orthorhombic Hf2Ti2CN3 in Pmmm was studied in GGA-PBEsol, where its volume of the conventional unit cell equals 84.85 Å³, its number of atoms in the cell equals 8 and its volume per atom equals 10.61 Å³.
Within PET-OMat-S (machine-learned potential), tetragonal Mn2AgAl3 in P4/mmm is found to have a cell volume V (6 atoms) of 85.83 Å³ and a volume per atom of 14.30 Å³.
Within BEEF-vdW, monoclinic Ag2In4Ni2Bi3Sb in C2 is found to have a conventional cell volume (24 atoms) of 574.1 Å³ and a volume per atom of 23.92 Å³.
Within SevenNet-l3i5 (machine-learned potential), orthorhombic BaZnOS (barium zinc oxysulfide) in Cmcm is found to have a unit cell volume of 322.2 Å³, a number of atoms in the cell of 16 and a volume per atom of 20.14 Å³.
Within MS0, cubic LiAu2 in Fd-3m is found to have a cell volume (Z = 8) of 440.0 Å³ and a volume per atom of 18.33 Å³.
Ti3Cu2AgAl9 in R3 was studied in GGA-PBEsol, where its unit cell volume (hexagonal axes) equals 754.7 Å³ and its number of formula units Z equals 3.
Within rev-vdW-DF2, Ti4S3SeTe4 in P3m1 is found to have a volume of the conventional unit cell of 275.3 Å³, a number of formula units Z of 1 and a volume per atom of 22.94 Å³.
In4AlP3Sb2 in Cm was studied in GGA-PBE, where its unit-cell volume equals 578.7 Å³ and its number of formula units Z equals 2.
orthorhombic BaPbFeNbO6 in Pmn21 was studied in r²SCAN, where its cell volume equals 265.0 Å³ and its number of formula units Z equals 2.
Within HSE06, trigonal Mg2PbS3 in P-3m1 is found to have a unit cell volume of 122.5 Å³, a number of formula units Z of 1 and a volume per atom of 20.41 Å³.
Within r²SCAN+U, orthorhombic GdCo2CmO6 in Pmc21 is found to have a cell volume of 214.8 Å³, a number of atoms in the cell of 20 and a volume per atom of 10.74 Å³.
Within TPSS, cubic PbTaO3 in Pm-3m is found to have a cell volume V of 66.99 Å³, a number of formula units Z of 1 and a volume per atom of 13.40 Å³.
Within PET-OMAD-S (machine-learned potential), cubic SnTe (tin(II) telluride) in Pm-3m is found to have a unit-cell volume (Z = 1) of 54.95 Å³ and a volume per atom of 27.47 Å³.
Within LDA, CdI2-type nickel ditelluride is found to have a cell volume (Z = 1) of 63.81 Å³.
Within r²SCAN, Fe7Au in P4/mmm is found to have a volume of the conventional unit cell (Z = 1) of 100.8 Å³ and a volume per atom of 12.60 Å³.
Within r²SCAN, trigonal PtCuBi2 in P-3m1 is found to have a volume of the unit cell (4 atoms) of 89.23 Å³ and a volume per atom of 22.31 Å³.
rhombohedral Ti3Sn2O8 in R-3m was studied in r²SCAN, where its cell volume (hexagonal axes, Z = 3) equals 624.4 Å³.
SrMgAg5 in I-4m2 was studied in HSE06, where its volume of the unit cell equals 298.6 Å³, its number of formula units Z equals 2 and its volume per atom equals 21.33 Å³.
Within r²SCAN+rVV10, orthorhombic Na2CdSe2 in Ibam is found to have a cell volume V of 512.8 Å³ and a number of atoms in the cell of 20.
Within optB88-vdW, YLiH2F2 in R3m is found to have a volume of the conventional unit cell (hexagonal axes) of 227.7 Å³ and a number of atoms in the cell of 18.
Within rev-vdW-DF2, monoclinic Ga2S5 in C2/m is found to have a conventional cell volume (Z = 2) of 299.0 Å³ and a volume per atom of 21.36 Å³.
tetragonal Pd2NiGa in P4/mmm was studied in MS-B86bl, where its volume of the conventional unit cell (4 atoms) equals 53.84 Å³.
Within r²SCAN, cubic Ra2CaSeO6 in Fm-3m is found to have a unit-cell volume of 579.9 Å³ and a number of formula units Z of 4.
Within SevenNet-l3i5 (machine-learned potential), rhombohedral PbHfS3 in R-3 is found to have a unit cell volume (hexagonal axes) of 758.2 Å³ and a number of atoms in the cell of 30.